{"compound": "rhombohedral CdInAlO4", "space_group": "#160", "method": "MACE-MPA-0 (machine-learned potential)", "conventional cell volume (hexagonal axes, 21 atoms) [Å³]": 266.4}
{"compound": "Ta2Rh3", "space_group": "I4/mmm", "method": "PET-OMat-S (machine-learned potential)", "conventional cell volume (Z = 2) [Å³]": 159.7, "volume per atom [Å³]": 15.97}
{"compound": "ScHf2Rh4Zn", "space_group": "R-3m", "method": "MACE-MPA-0 (machine-learned potential)", "conventional cell volume (hexagonal axes, Z = 3) [Å³]": 388.3}
{"compound": "triclinic AuSbTe3", "space_group": "#2", "method": "r²SCAN+rVV10", "conventional cell volume (Z = 10) [Å³]": 1444}
{"compound": "rhombohedral ZnCrF6", "space_group": "#148", "method": "r2SCAN", "conventional cell volume (hexagonal axes) [Å³]": 286.5, "number of atoms in the cell": 24, "volume per atom [Å³]": 11.94}
{"compound": "hexagonal YRuAl", "space_group": "#189", "method": "TM", "conventional cell volume [Å³]": 167.6, "number of formula units Z": 3}
{"compound": "orthorhombic TlIn3F10", "space_group": "#51", "method": "r2SCAN", "conventional cell volume [Å³]": 414.4, "number of atoms in the cell": 28, "volume per atom [Å³]": 14.80}
{"compound": "trigonal Ba2SrTi3O9", "space_group": "#164", "method": "r2SCAN", "conventional cell volume [Å³]": 187.1, "number of formula units Z": 1}
{"compound": "monoclinic Gd4BCl5", "space_group": "#12", "method": "r²SCAN+rVV10", "conventional cell volume [Å³]": 499.0, "number of formula units Z": 2}
{"compound": "cubic Co4Zn9", "space_group": "#217", "method": "r2SCAN", "conventional cell volume (52 atoms) [Å³]": 677.0}
{"compound": "triclinic NaGaGeSe3S", "space_group": "#1", "method": "r2SCAN", "conventional cell volume [Å³]": 188.7, "number of atoms in the cell": 7, "volume per atom [Å³]": 26.96}
{"compound": "rhombohedral ordered Cd0.6Mg0.4S0.2Se0.8", "space_group": "#160", "method": "vdW-DF3-opt1", "conventional cell volume (hexagonal axes, 30 atoms) [Å³]": 805.7}
{"compound": "tetragonal Pb3SnSe2Te2", "space_group": "#99", "method": "r2SCAN", "conventional cell volume (8 atoms) [Å³]": 256.9}
{"compound": "cubic Co4MnFe3", "space_group": "#229", "method": "MEAM (force field)", "conventional cell volume [Å³]": 185.5, "number of atoms in the cell": 16}
{"compound": "tetragonal K2TlInCl8", "space_group": "#82", "method": "PET-MAD-S 1.6 (machine-learned potential)", "conventional cell volume (24 atoms) [Å³]": 733.1}
{"compound": "triclinic C10H6S2", "space_group": "#2", "method": "HSE06+D3", "conventional cell volume (Z = 2) [Å³]": 419.4}
{"compound": "orthorhombic PbLaCuS3", "space_group": "#62", "method": "r²SCAN+rVV10", "conventional cell volume [Å³]": 527.3, "number of formula units Z": 4}
{"compound": "α-TeO2", "space_group": "#92", "method": "PET-OMAD-S (machine-learned potential)", "conventional cell volume (Z = 4) [Å³]": 174.0}
{"compound": "tetragonal CaPdSiN", "space_group": "#129", "method": "MS-PBEl", "conventional cell volume (8 atoms) [Å³]": 127.6}
{"compound": "tetragonal Au2CdI4", "space_group": "#121", "method": "r2SCAN", "conventional cell volume [Å³]": 518.2, "number of atoms in the cell": 14}
{"compound": "RuPtNi3Al5", "space_group": "P4mm", "method": "r2SCAN", "conventional cell volume (Z = 1) [Å³]": 126.0}
{"compound": "orthorhombic SbIF2", "space_group": "#38", "method": "rev-vdW-DF2", "conventional cell volume [Å³]": 207.9, "number of atoms in the cell": 8}
{"compound": "ZnScInSe4", "space_group": "I4/mcm", "method": "r²SCAN+rVV10", "conventional cell volume (Z = 4) [Å³]": 657.2}
{"compound": "RbKNaTiOF5", "space_group": "Imm2", "method": "r2SCAN", "conventional cell volume [Å³]": 295.2, "number of atoms in the cell": 20}
{"compound": "YHfInAl", "space_group": "P4mm", "method": "LDA", "conventional cell volume [Å³]": 83.13, "number of atoms in the cell": 4, "volume per atom [Å³]": 20.78}
{"compound": "orthorhombic Sc6RhZn5", "space_group": "#65", "method": "r2SCAN", "conventional cell volume (24 atoms) [Å³]": 434.6, "volume per atom [Å³]": 18.11}
{"compound": "monoclinic K2CaSnO4", "space_group": "#10", "method": "PBEsol", "conventional cell volume [Å³]": 118.7, "number of atoms in the cell": 8, "volume per atom [Å³]": 14.84}
{"compound": "tetragonal KInTe2", "space_group": "#140", "method": "PBE+D3(BJ)", "conventional cell volume [Å³]": 535.7, "number of formula units Z": 4}
{"compound": "tetragonal MgRh2NiC", "space_group": "#123", "method": "MACE-MPA-0 (machine-learned potential)", "conventional cell volume (Z = 1) [Å³]": 62.23}
{"compound": "rhombohedral Zn2STe", "space_group": "#160", "method": "PBE", "conventional cell volume (hexagonal axes) [Å³]": 299.2, "number of formula units Z": 3, "volume per atom [Å³]": 24.94}
{"compound": "trigonal AlNbC2", "space_group": "#156", "method": "PBEsol", "conventional cell volume [Å³]": 141.3, "number of formula units Z": 3}
{"compound": "orthorhombic HfSi2O6", "space_group": "#21", "method": "LDA", "conventional cell volume (Z = 2) [Å³]": 299.9}